Computed values

K2FeCr2O8·2H2O (P-1)
functional: r2SCAN+U
energy above the convex hull: 22 meV per atom
ρ: 2.85 g/cm3

triclinic CuPdO3 (P-1, #2)
functional: r²SCAN
energy above the convex hull: 28 meV per atom
cohesive energy: 3.87 eV/atom
ρ: 6.90 g/cm3

rhombohedral TlBiPo2 (R-3m, #166)
functional: r2SCAN+rVV10
energy above the convex hull: 0.0 meV per atom
cohesive energy: 2.67 eV/atom
ρ: 9.43 g/cm3
ΔEf with SOC: -0.115 eV/atom

Cu3B7O13Br (F-43c)
functional: r²SCAN
energy above the convex hull: 0.0 meV per atom
cohesive energy: 5.97 eV/atom
ρ: 4.31 g/cm3

orthorhombic K2BaNpO5 (Immm, #71)
functional: r2SCAN+U
energy above the convex hull: 13 meV per atom
ρ: 5.40 g/cm3

orthorhombic CaUS3 (Pnma, #62)
functional: r²SCAN
energy above the convex hull: 30 meV per atom
cohesive energy: 5.33 eV/atom
ρ: 5.41 g/cm3
ΔEf with SOC: -2.053 eV/atom

triclinic C12H12Br2Cl2CuN2 (P-1, #2)
functional: r2SCAN+rVV10
energy above the convex hull: 234 meV per atom
cohesive energy: 4.63 eV/atom
ρ: 2.17 g/cm3

monoclinic PdGa2Br8 (C2/m, #12)
functional: r2SCAN+rVV10
energy above the convex hull: 1 meV per atom
cohesive energy: 2.80 eV/atom
ρ: 4.31 g/cm3

monoclinic Sr6Rh2NI3 (C2/m, #12)
functional: r2SCAN+rVV10
energy above the convex hull: 47 meV per atom
cohesive energy: 3.70 eV/atom
ρ: 5.12 g/cm3
ΔEf with SOC: -0.984 eV/atom

monoclinic Na5AgGe2S7 (C2/c, #15)
functional: r²SCAN
energy above the convex hull: 0.0 meV per atom
cohesive energy: 3.41 eV/atom
ρ: 2.92 g/cm3
lab value: Na5AgGe2S7 (monoclinic): density = 2.912 g/cm³ (calculated from X-ray cell)

Ruddlesden–Popper Ho2Ti2O5S2
functional: r²SCAN
remark: 4f levels left out
energy above the convex hull: 0.0 meV per atom
ρ: 5.87 g/cm3

monoclinic MgPtCl6 (C2/m, #12)
functional: r2SCAN+rVV10
energy above the convex hull: 42 meV per atom
cohesive energy: 3.17 eV/atom
ρ: 3.92 g/cm3
ΔEf with SOC: -1.204 eV/atom

orthorhombic Sr2ZnBiAs (Cmc2_1, #36)
functional: r2SCAN+rVV10
energy above the convex hull: 3 meV per atom
cohesive energy: 3.24 eV/atom
ρ: 5.71 g/cm3
ΔEf with SOC: -0.993 eV/atom

monoclinic C2H4N4O (P2_1/c, #14)
functional: r2SCAN+rVV10
energy above the convex hull: 300 meV per atom
cohesive energy: 4.38 eV/atom
ρ: 1.61 g/cm3

monoclinic Li8Bi2PdO10 (C2/m, #12)
functional: r²SCAN
energy above the convex hull: 0.0 meV per atom
cohesive energy: 4.02 eV/atom
ρ: 5.68 g/cm3
ΔEf with SOC: -1.606 eV/atom

tetragonal Ba2LaUO6 (I4/m, #87)
functional: r2SCAN+U
energy above the convex hull: 8 meV per atom
ρ: 7.04 g/cm3